r2SCAN+U+rVV10 run on nickel dioxide (space group R-3m, no. 166) finished: E_exf = 22.3 meV/Å^2, layer exfoliation energy (ΔE_exf) = 49 meV/atom, single-layer ionization energy (IE) = 9.14 eV, electron affinity (EA) of a single layer = 6.96 eV
r2SCAN+rVV10 run on MnNbTe2 (space group Cmce) finished: E_exf = 22.6 meV/Å^2, layer exfoliation energy (ΔE_exf) = 75 meV/atom, interlayer binding energy for an energetically more favourable stacking = 22.8 meV/Å^2, monolayer DOS at E_F = 0.26 per eV per atom, energy overlap between the valence and conduction bands of a single layer = 0.55 eV
r2SCAN+D4 run on GeSi4As (space group R-3m, no. 166) finished: E_exf = 92.2 meV/Å^2, exfoliation energy without dispersion correction = 78.6 meV/Å^2
r2SCAN+rVV10 run on TaFeSe4 (space group P2/m, no. 10) finished: E_exf = 22.3 meV/Å^2, layer exfoliation energy (ΔE_exf) = 82 meV/atom, monolayer DOS at E_F = 0.25 per eV per atom, energy overlap between the valence and conduction bands of a single layer = 0.18 eV, single-layer work function Φ = 5.44 eV
r2SCAN+D4 run on Bi4Se3S3 (space group Pmc21, no. 26) finished: E_exf = 27.2 meV/Å^2, exfoliation energy without dispersion correction = 14.74 meV/Å^2